DFT results

Compound & Symmetry & Theory & Result \\
\hline
bcc Sb & - & r2SCAN+rVV10 & unit cell volume 53.02 Å³; number of atoms in the cell 2 \\
SrLa & P-3 & r2SCAN & unit cell volume 1132 Å³; number of atoms in the cell 24 \\
Al₄B₁₂Co₂₅LiNi₁₅Sr & #160 & r2SCAN & unit cell volume (hexagonal axes, Z = 3) 1730 Å³ \\
Cs₄S₂SeTe₃ & #1 & r2SCAN+rVV10 & unit cell volume 387.0 Å³; number of formula units Z 1 \\
tetragonal CaCl₂ & - & HSE06 & unit cell volume 173.1 Å³; number of formula units Z 2 \\
YAl4N5 & C2/m & r2SCAN & unit cell volume (20 atoms) 197.2 Å³ \\
O₅PV & #129 & r2SCAN & unit cell volume (Z = 2) 164.8 Å³ \\
AsInO₂ & #166 & r2SCAN & unit cell volume (hexagonal axes, Z = 3) 174.9 Å³ \\
C₁₄H₈S₄ & #2 & r2SCAN+rVV10 & unit cell volume 613.6 Å³; number of atoms in the cell 52 \\
In2Al2AsP3 & P3m1 & optB88-vdW & unit cell volume 194.6 Å³; number of atoms in the cell 8 \\
vanadium cobalt nitride (VCo₃N) & #221 & PBEsol & unit cell volume (Z = 1) 50.64 Å³ \\
yttrium chromium niobium oxide (YCrNbO₆) & #129 & r2SCAN+U & unit cell volume (18 atoms) 217.4 Å³ \\
B₆Na₃O₁₃V & #19 & r2SCAN+D4 & unit cell volume 958.6 Å³; number of formula units Z 4 \\
hafnium zirconium oxide (HfZrO₄) & #7 & SevenNet-l3i5 (machine-learned potential) & unit cell volume (12 atoms) 143.6 Å³; volume per atom 11.97 Å³ \\
FLaMgO₄Si & #15 & r2SCAN+rVV10 & unit cell volume (Z = 4) 385.3 Å³ \\
strontium tin arsenide (SrSn₂As₂) & #166 & r2SCAN+rVV10 & unit cell volume (hexagonal axes, 15 atoms) 412.7 Å³; volume per atom 27.51 Å³ \\
CaPbTi2O6 & Pmn21 & r2SCAN & unit cell volume (20 atoms) 235.6 Å³ \\
rubidium silver lutetium fluoride (Rb₂AgLuF₆) & #225 & PET-MAD-S 1.6 (machine-learned potential) & unit cell volume (Z = 4) 731.7 Å³ \\
W2TiVS8 & Cmm2 & r2SCAN & unit cell volume (Z = 2) 446.7 Å³ \\
FeBi2F8 & C2/m & HSE06 & unit cell volume (22 atoms) 328.9 Å³ \\
KNb2S4 & P-6m2 & r2SCAN+rVV10 & unit cell volume (14 atoms) 312.6 Å³ \\
Ba2AgN & R3m & r2SCAN & unit cell volume (hexagonal axes) 348.0 Å³; number of atoms in the cell 12; volume per atom 29.00 Å³ \\
Ba₅O₄S & #87 & r2SCAN+rVV10 & unit cell volume 466.2 Å³; number of formula units Z 2 \\
SrAuAl₃ intermetallic & #107 & r2SCAN & unit cell volume 214.0 Å³; number of formula units Z 2 \\